formula; space group; method; optical dielectric constant (real part, 633 nm); imaginary permittivity ε″ at 633 nm
Y2InN; #166; DFT (r2SCAN); 3.4; 14
PdV2Se6; C2/m; r2SCAN+rVV10; 11; 14
YAuSi2; #63; DFT (r2SCAN); 0.71; 21
Y3ZnIn3Ge2; #189; DFT (r2SCAN); 2.9; 24
Sr2Zn3In; Fmmm; DFT (r2SCAN); -12; 6.4
LaYNiCu; Amm2; DFT (r2SCAN); -3.4; 18
Tl4TeSe2; #63; r2SCAN+rVV10; 5.7; 9.5
AgSnTeS4; #74; DFT (r2SCAN); 13; 3.6
Ba2Rh5As4; #69; DFT (r2SCAN); 3.3; 14
Sr4Ag3Al; #25; DFT (r2SCAN); -7.2; 9.6
CaAgZnSn2; #119; DFT (r2SCAN); 3.2; 17
La6CoPdPt2; #146; DFT (r2SCAN); -3.5; 17
Sr3Pd2Au9; #71; DFT (r2SCAN); -2.5; 12
La2MgIr3Sb4; #115; DFT (r2SCAN); 4.3; 13
Mg6AuGa; #139; DFT (r2SCAN); -30; 16
Eu2Sc2Sn2O; I4/mmm; DFT (r2SCAN); 4.4; 13
SrAu6Al; #166; DFT (r2SCAN); -9.0; 22
bcc Cu; -; DFT (r2SCAN); -12; 7.8
Zn2In2Bi; #127; DFT (r2SCAN); -35; 25
BaAg5In7; #44; DFT (r2SCAN); -20; 24
CaAgAu2; #63; DFT (r2SCAN); -16; 11
FeNi2RhN; #123; DFT (r2SCAN); -1.8; 18
ScTiP2; #166; DFT (r2SCAN); 5.9; 14
Ac2IrHg; #166; DFT (r2SCAN); -5.8; 17